Calculated properties

Cr2FeIr9 (space group P4/mmm) by r²SCAN => g(EF) 0.74 per eV per atom
MnP2RuSr (space group I-4m2, No. 119) by r²SCAN => g(EF) 0.45 per eV per atom
Bi3Ge2La6Te (space group C2/m, No. 12) by r2SCAN+rVV10 => g(EF) 0.49 per eV per atom
Y2CoGa (space group P21/m) by r²SCAN => g(EF) 0.71 per eV per atom
Cu2Ni5Pt2 (space group C2/m, No. 12) by r²SCAN => g(EF) 0.95 per eV per atom
Sr2CaGe2 (space group P4/mbm) by r²SCAN => g(EF) 0.64 per eV per atom
AuGe2Sc2 (space group P4/mbm, No. 127) by r²SCAN => g(EF) 0.46 per eV per atom
ordered BaMg2.5Zn1.5 (space group Ibam, No. 72) by r²SCAN => g(EF) 0.58 per eV per atom
MgNi4Ta (space group F-43m, No. 216) by r²SCAN => g(EF) 0.88 per eV per atom
AgCuGa4 (space group P4/mmm, No. 123) by r²SCAN => g(EF) 0.27 per eV per atom
La5Sb2 (space group C2/c) by r2SCAN+rVV10 => g(EF) 0.72 per eV per atom
Fr2O4Rh3 (space group Fmmm, No. 69) by r²SCAN => g(EF) 0.25 per eV per atom